r²SCAN+rVV10 gives Pd4Ba3Sb4 (Pmmm) a conventional cell volume of 297.4 Å³, a number of atoms in the cell of 11 and a volume per atom of 27.04 Å³.
MACE-MPA-0 (machine-learned potential) gives YCuCs2Br6 (Fm-3m) a conventional cell volume (Z = 4) of 1377 Å³.
DFT (r2SCAN) predicts that Sr2Lu4Hg3O11 (R-3m) has a conventional cell volume (hexagonal axes) of 964.8 Å³ and a number of atoms in the cell of 60.
vdW-DF2 predicts that Mn2Al3Si3O11(OH)3 (P21/m) has a conventional cell volume of 486.0 Å³, a number of formula units Z of 2 and a volume per atom of 9.720 Å³.
DFT (r2SCAN) gives AlNd3O6 (Cmc2_1) a conventional cell volume (Z = 4) of 588.0 Å³.
DFT (r2SCAN) predicts that ZnLaSi (Imma) has a conventional cell volume (12 atoms) of 269.5 Å³.
DFT (r2SCAN) predicts that Ga6Mg (P4/mmm) has a conventional cell volume of 129.5 Å³ and a number of formula units Z of 1.
DFT (r2SCAN) predicts that PdFeHf2Sb2 (I-42d) has a conventional cell volume (Z = 4) of 473.0 Å³.
MACE-MPA-0+D3(BJ) (machine-learned potential) predicts that HgTe (P3221) has a conventional cell volume (Z = 3) of 184.6 Å³.
rVV10 gives ordered Sn0.125Ge0.875Se (Cm) a conventional cell volume of 816.8 Å³ and a number of atoms in the cell of 32.
DFT (r2SCAN) gives W5La36SbO72 (P-1) a conventional cell volume (Z = 1) of 1830 Å³.
PBEsol+D3(BJ) gives Mg5STe4 (I-4) a conventional cell volume of 594.5 Å³ and a number of formula units Z of 2.
r²SCAN+D3(BJ) gives ordered ThSe0.5S2.5 (Pm) a conventional cell volume of 210.8 Å³ and a number of atoms in the cell of 8.
PBEsol+D3 predicts that Zn2GeSeS3 (Cm) has a conventional cell volume of 293.4 Å³, a number of formula units Z of 2 and a volume per atom of 20.96 Å³.
PET-OMat-S (machine-learned potential) predicts that Ge8S3Se5 (C2/m) has a conventional cell volume of 696.5 Å³ and a number of formula units Z of 2.
DFT (r2SCAN) gives A15 AuZr3 a conventional cell volume of 167.0 Å³ and a number of atoms in the cell of 8.
DFT (PBEsol) gives ZnPb3S3Se (R3m) a conventional cell volume (hexagonal axes, Z = 3) of 565.8 Å³.
DFT (PBEsol) gives In2Pd7Ba3 (C2/m) (remark: doubtful: it relaxed to a cell whose proportions differ from the given one's by over 8%) a conventional cell volume of 505.9 Å³, a number of atoms in the cell of 24 and a volume per atom of 21.08 Å³.
DFT (r2SCAN) gives ZnMgF4 (I-4m2) a conventional cell volume of 148.6 Å³, a number of formula units Z of 2 and a volume per atom of 12.38 Å³.
MACE-MPA-0 (machine-learned potential) predicts that Cd3BeSTe3 (P3m1) has a conventional cell volume of 247.6 Å³ and a number of formula units Z of 1.
DFT (r2SCAN) gives V2LiF6 (P-31c) a conventional cell volume (18 atoms) of 194.6 Å³.
DFT (PBE) predicts that InSc2YN4 (I4/mmm) has a conventional cell volume (Z = 2) of 206.3 Å³.
PBE+D3(BJ) gives Tl3Al2GaSe5Te (Cm) a conventional cell volume (24 atoms) of 681.1 Å³.
DFT (r2SCAN) predicts that Heusler AlHfNi2 has a conventional cell volume of 220.6 Å³ and a number of formula units Z of 4.